First-principles data

When As1 Bi2 P1 Sc4 (P2/m, monoclinic) is calculated with r²SCAN+SOC, the cell volume (8 atoms) is 184.1 Å³.

We ran DFT (r2SCAN) on Al1 N2 Ta1 (P6₃/mmc, hexagonal) and found that its cell volume V (Z = 6) is 227.8 Å³.